Computed values

compound  symmetry  functional  remark  total spin moment [μB/formula unit]
MnRh2Sc  P4/mmm, No. 123  DFT (r2SCAN)  -  4.50
InN3W  P1, No. 1  DFT (r2SCAN)  -  0.00
Bi2Zr  Pnnm, No. 58  DFT (r2SCAN)  -  0.00
Al2Pt3Sr  P6/mmm, No. 191  DFT (r2SCAN)  -  0.00
La2ZnPdO6  P21/c  hybrid DFT (HSE06)  -  0.00
NiO6ReSr2  Fm-3m, No. 225  DFT (PBEsol)  doubtful; another spin order may be lower  2.56
CsLi2OsCl8  P-1  r2SCAN+rVV10  -  0.00
F6MoPb  Fm-3m, No. 225  OFR2  another spin order may be lower  2.0
Cu3V  Pm-3m, No. 221  WC  another spin order may be lower  3.01
Cd2MgS2Te  I-4m2, No. 119  DFT (r2SCAN)  -  0.00
In4O9V2  Pbam, No. 55  DFT (r2SCAN)  -  0.00
arsenic(III) fluoride  P213, No. 198  r2SCAN+D4  -  0.00
Ag2HgO4Si  I-4, No. 82  hybrid DFT (HSE06)  -  0.00
Cd15CrN32Si16  P1, No. 1  DFT (r2SCAN)  the magnetic order is undecided  4.00
ilmenite sodium niobium oxide  -  hybrid DFT (HSE06)  -  0.00
O24PtSn8Sr7  P1, No. 1  r2SCANh  -  0.00